Calculated properties

According to r2SCAN+U, NbVF6 in P-1 has an isochoric heat capacity (50 K) of 36.0 J/(mol K), an isochoric heat capacity (100 K) of 86.4 J/(mol K), an isochoric heat capacity (200 K) of 143.2 J/(mol K), an isochoric heat capacity (298 K) of 168.0 J/(mol K), an isochoric heat capacity (600 K) of 190.4 J/(mol K) and an isochoric heat capacity (1000 K) of 196.0 J/(mol K).